Simulation summary

With rSCAN, we obtain for LaPt3 in Pm-3m, no. 221 a volume of the unit cell of 74.79 Å³ and a number of formula units Z of 1.

Calculations on HfTaC2 in P4/mmm, no. 123 with r2SCAN+rVV10 yield a volume of the unit cell (4 atoms) of 46.68 Å³.

With PBEsol, we obtain for wurtzite CdTe a volume of the unit cell of 136.7 Å³, a number of formula units Z of 2 and a volume per atom of 34.18 Å³.

Calculations on BeCu2SiSe4 in Fmm2, no. 42 with PBEsol (remark: doubtful: it relaxed to a cell whose proportions differ from the given one's by over 8%) yield a volume of the unit cell (32 atoms) of 623.7 Å³.

Calculations on Cd2Hg2ZnS5 in R3m, no. 160 with r2SCAN+D4 yield a volume of the unit cell (hexagonal axes) of 724.7 Å³ and a number of atoms in the cell of 30.

With PET-MAD-S 1.6 (machine-learned potential), we obtain for CdSn4Se5 in I4/m, no. 87 a volume of the unit cell of 532.2 Å³ and a number of formula units Z of 2.

Calculations on AgIn in Imma, no. 74 with vdW-DF-C09 yield a volume of the unit cell (Z = 4) of 164.3 Å³.

With r2SCAN+rVV10, we obtain for TiSn2Pt2Se10 in P3m1, no. 156 a volume of the unit cell (15 atoms) of 352.3 Å³.